DFT results

With r²SCAN+U, at the ground state's structure, we obtain for GdLa3O4Cl4 (Pmm2) an estimated depth of Ce³⁺'s 5d level below the conduction band of 0.02 eV. Calculations on AlLaSrO4 (P2_12_12_1) with PBEsol, at the ground state's structure yield an estimated depth of Ce³⁺'s 5d level below the conduction band of 0.11 eV. Calculations on AlLaLi2O4 (P3_121) with PBEsol, at the ground state's structure yield an estimated depth of Ce³⁺'s 5d level below the conduction band of 0.43 eV. Calculations on HfLuCaO3N (Pnma) with PBEsol, at the ground state's structure yield an estimated depth of Ce³⁺'s 5d level below the conduction band of 0.52 eV. With r²SCAN+U, at the ground state's structure, we obtain for YAlO3 (Pnma) an estimated depth of Ce³⁺'s 5d level below the conduction band of 0.66 eV.